First-principles data

With HSE06, we obtain for HfGeSe₄ (Cmc2₁) a theoretical monolayer energy gap of 1.76 eV.
Calculations on Zr4SSe6Te (P3m1) with BEEF-vdW (remark: doubtful: it includes the strain energy of another functional's geometry) yield a formation energy of -1.30 eV/atom.
With r2SCAN+rVV10 and r2SCAN, we obtain for SnS₂ (R3̄m) a Fröhlich polaron constant α of conduction electrons of 0.889, an electron polaron binding energy of 33 meV, a polaron mass for electrons of 0.48 m_0, a hole–LO-phonon Fröhlich coupling αh of 1.48, a hole-polaron binding energy Eb of 56 meV and a hole polaron effective mass of 1.3 m_0.
Calculations on LaPdSb (P6₃/mmc) with r2SCAN+rVV10 yield an imaginary dielectric function ε2 (interband only) at 0.5 eV of 1.3, an imaginary dielectric function ε2 (interband only) at 0.75 eV of 1.2, an imaginary dielectric function ε2 (interband only) at 1 eV of 1.7, an imaginary dielectric function ε2 (interband only) at 1.25 eV of 25, an imaginary dielectric function ε2 (interband only) at 1.5 eV of 30 and an imaginary dielectric function ε2 (interband only) at 2 eV of 18.
With r2SCAN + spin-orbit coupling, we obtain for hole carriers in h-MgO a Seebeck coefficient S at T = 900 K and doping concentration 1e+18 cm⁻³ of 722 μV/K, a Seebeck coefficient S at T = 900 K and doping concentration 1e+19 cm⁻³ of 524 μV/K, a Seebeck coefficient S at T = 900 K and doping concentration 1e+20 cm⁻³ of 333 μV/K and a Seebeck coefficient S at T = 900 K and doping concentration 1e+21 cm⁻³ of 191 μV/K.
With r²SCAN, we obtain for Zn(Au) (site 2 of 4) in Pt₂PdAu₉ (P4/mmm) (1-in-18 replacement) a D(E) averaged from about 0.4 eV below to about 0.4 eV above EF of 0.332 states/eV per atom.
Calculations on cubic CaS(100) with a cubic Cu₃TaSe₄(100) overlayer with r2SCAN+rVV10 yield a minimum interfacial distance of 2.18 angstrom.
Calculations on La₆MnTe₂ (P6̄2m) with r²SCAN yield a cell volume per atom of 32.6 Å³ per atom.